Compound & Space group & System & Theory & Result \\
\hline
C₂₄H₁₆Cl₄I₂N₄O₄Ru₂ & #2 & - & r2SCAN+rVV10 & electron density of states mass 6.2 m_e; effective density of conduction states at 300 K 3.9e+20 per cm³; distance to the next conduction band 0.01 eV; hole mass 16 m_e; hole density of states mass 12 m_e; effective density of valence states at 300 K 1e+21 per cm³ \\
La2Mn2O3Se2 & I4/mmm & La and Mn on each other's sites, charge: 0 & DFT (r2SCAN) & energy to exchange two nearby atoms 3.16 eV \\
HoRh₂B₂C & #139 & - & DFT (r2SCAN) & electron phonon coupling lambda 0.41; three lowest branches share of lambda 26 %; superconducting temperature without 4f moments 0.44 K; superconducting temperature anisotropic without 4f moments 0.73 K; superconducting temperature by McMillan's formula without 4f moments 0.54 K; superconducting temperature by Allen and Dynes formula without 4f moments 0.55 K \\
Pd₂PtAu₈ & #12 & - & DFT (r2SCAN) & unscreened plasma energy of free electrons 6.10 eV; least unscreened plasma energy over polarisations 5.70 eV; lowest plasmon 22.61 eV; plasmonic quality −ε1/ε2 at 633 nm 0.47; sunlight absorbed by an opaque piece 33 %; daylight through a 10 nm film 29 % \\